DFT results

1. ZnInAlTe4 [I-4]: r2SCAN shear modulus 19 GPa, E 46 GPa
2. Ag4Br2Cl2F [C2/m]: r2SCAN+rVV10 modulus of the chlorine nuclear quadrupole coupling e²Qq/h 9.62 MHz, highest Cl NQR frequency 5.49 MHz, electric field gradient (EFG) Vzz at fluorine nuclei 3.04 ×10²¹ V/m², EFG asymmetry (F) 0.72
3. amorphous Mo70Ge30: r2SCAN (remark: a learned potential made the glass; some cells are partly ordered) density 9.38 g/cm^3
4. Li3Cr2HfS6 [C2/m]: r2SCAN bare plasma frequency ωpl 1.16 eV, √⟨v_F²⟩ 1.38 ×10⁵ m/s, resistivity–mean free path product (ρλ) 54.7 ×10⁻¹⁶ Ω m², minimum plasma frequency 0.70 eV, maximum plasma frequency 1.36 eV, resistivity scaling figure of merit ρλ for the best axis 42.2 ×10⁻¹⁶ Ω m²
5. SrCu2In2 [I4/mmm], keeping the SrIr2In2 lattice: r2SCAN phonon-limited basal-plane resistivity at room temperature 10.65 uOhm cm, phonon resistivity ρph parallel to c at room temperature 17.15 uOhm cm, electron-phonon mass enhancement parameter λ 0.382, electron mean free path λ (300 K) 10.32 nm
6. Fe13Co3 [P4/mmm]: r2SCAN elastic modulus c11 269 GPa, elastic modulus c12 154 GPa, elastic modulus c13 153 GPa, elastic modulus c33 266 GPa, elastic modulus c44 122 GPa, elastic modulus c66 119 GPa
7. η-AuSn4 [Ccce], dilute Nb impurity: r2SCAN (remark: it replaces Au; with a chemical potential of -0.29 eV for the replaced atom) dissolution energy from the elemental solute 0.52 eV
8. TaNi2Te3 [P21/m]: r2SCAN+rVV10 elastic modulus c44 33.0 GPa, elastic modulus c55 21.4 GPa, elastic modulus c66 14.8 GPa, elastic modulus c15 5.4 GPa, elastic modulus c25 6.8 GPa, elastic modulus c35 27.2 GPa